First-principles data

[DFT (r2SCAN)] Th2Al in I4/mcm, tetragonal: energy above hull = 0.0 meV/atom, cohesive energy = 5.41 eV/atom, states at Fermi level = 0.95 per eV per atom, unenhanced Sommerfeld coefficient = 6.69 mJ/(mol K²), density = 9.63 g/cm³, formation energy with spin-orbit coupling = -0.273 eV/atom; vs lab value: density 9.63 g/cm³ (CuAl2 type (C16), calculated from measured cell, X-ray)